Simulation summary

crystal, space group, system, functional, result, lab value
CoPS, Pmn21, "(010) surface, 8.7 Å film", r2SCAN+rVV10, calculated band gap 0.0 eV, "bulk CoPS (pyrite-type derivative, tetragonal): band gap = 0.4 eV (298 K)"
cubic WIrNi4, No. 216, -, MACE-MPA-0 (machine-learned potential), shear modulus (Hill average) 142.5 GPa; Young's modulus (Hill average) 372.4 GPa; elastic constant C11 505.1 GPa; elastic constant C12 228.6 GPa; elastic constant C44 145.5 GPa; Poisson's ratio (Hill average) 0.306, -
spinel MgGa2O4, Fd-3m, at 600 K, r2SCAN meta-GGA, lattice thermal conductivity 10 W/(m K); isotopically pure lattice thermal conductivity 10 W/(m K); lattice thermal conductivity in 100 nm grains 6.0 W/(m K); lattice thermal diffusivity 2.7 mm²/s; isochoric heat capacity 3.68 MJ/(m³ K); heat capacity weighted anharmonic linewidth percent of frequency 3.3, -
CuNiTe, F-43m, -, r2SCAN meta-GGA, "electrons per atom (filled shells, Cu 3d) 9.8; band centre from the Fermi level (filled shells, Cu 3d) -2.65 eV; electrons per atom (filled shells, Ni 3d) 9.0; band centre from the Fermi level (filled shells, Ni 3d) -1.97 eV; electrons per atom (filled shells, Te 5s) 1.8; band centre from the Fermi level (filled shells, Te 5s) -12.68 eV", -